Calculated properties

A-lanthanum oxide, N–vacancy defect pair (N(O)–Va(O))
functional: HSE06
remark: a level of N_O–v_O may be missing
metastable (4+/5+) CTL above the VBM: 1.43 eV
metastable (4+/5+) CTL below the CBM: 3.88 eV
metastable (3+/4+) CTL above the VBM: 1.85 eV
metastable (3+/4+) CTL below the CBM: 3.46 eV
metastable (2+/3+) CTL above the VBM: 1.70 eV
metastable (2+/3+) CTL below the CBM: 3.60 eV

GdTa₄O₁₂ (Pm, no. 6)
functional: r²SCAN
conduction-band effective mass: 5.60 m_0

InNbO3 (P4mm)
functional: HSE06
calculated min. direct gap: 2.632 eV

Ga₂AlSb₃ (I-4m2, no. 119), at 300 kelvin
functional: r²SCAN+rVV10
median mean free path Λ of thermal energy carriers: 1000 nm
median speed of heat-carrying phonons: 2.4 km s⁻¹
median phonon lifetime (heat-carrying modes): 430 ps

cubic ErMg (110)/monoclinic Cu₂GeS₃ (010) Schottky contact
functional: r²SCAN+rVV10 with HSE06 band edges
remark: this method failed a lab check: a barrier's change between two metals on one substrate; 4f levels left out
n-SBH: 0.244 eV
p-SBH: 0.986 eV

hexagonal YCo₅ (0001) grown on SiO₂ (101) (P4₁2₁2)
functional: r²SCAN+rVV10
minimum interfacial distance: 2.01 angstrom
interface dipole (ID): -1.97 eV

B₂S₂O₉ (C2, no. 5), at 300 kelvin
functional: r²SCAN+rVV10
frequency below which phonons contribute 50% of κL in 100 nm grains: 136 cm^-1
frequency below which phonons contribute 90% of κL in 100 nm grains: 407 cm^-1

C₁₀H₂I₂O₂S₂ (P2₁/c, no. 14), external pressure of 4.5 GPa
functional: HSE12
remark: doubtful
conduction-band effective mass: 1.72 m_0

Y₂Pd₅Ga (I4mm, no. 107)
functional: r²SCAN
remark: metallic, and in good metals electrons carry most of the heat
B/G: 2.99
longitudinal wave velocity: 4.06 km s⁻¹
shear wave velocity: 1.96 km s⁻¹
mean sound velocity vm: 2.20 km s⁻¹
Debye temp.: 250 K
κph,min: 0.65 W/mK

ZnSnBi2 (I-42d)
functional: LDA
calculated band gap: 0.00 eV

Cu5Au5Al2 (C2/m)
functional: r²SCAN
average QTAIM atomic volume of Cu: 12.1 Å³
average QTAIM atomic volume of Au: 20.0 Å³
average QTAIM atomic volume of Al: 6.9 Å³

ordered Ta₀.₂₅Nb₀.₇₅S₂ (R-3m, no. 166)
functional: r²SCAN+rVV10
remark: metallic, and in good metals electrons carry most of the heat
B/G: 1.81
longitudinal wave velocity: 4.03 km s⁻¹
shear wave velocity: 2.27 km s⁻¹
mean sound velocity vm: 2.53 km s⁻¹
Debye temp.: 278 K
κph,min: 0.65 W/mK

Sr6GaN5 (P63/mcm)
functional: r²SCAN
in-plane (ab) electron effective mass: 0.37 m_0
electron mass parallel to the c-axis: 0.32 m_0

ZnSn₂Bi (R3m, no. 160)
functional: r²SCAN+rVV10
free-carrier plasma energy without interband screening: 6.83 eV
lowest principal unscreened plasma frequency: 5.98 eV
lowest-energy plasmon: 13.20 eV
quasi-static Q_LSPR (−ε1/ε2) at 633 nm: 1.2
solar absorptance αs (opaque): 21 %
visible light transmittance of a 10 nm film: 19 %

Cd₄B₆O₁₃ (I-43m, no. 217)
functional: HSE06
magnetic moment: 0.00 μB per atom

La4PtAg (F-43m)
functional: r²SCAN
cell volume per atom: 30.3 Å^3/atom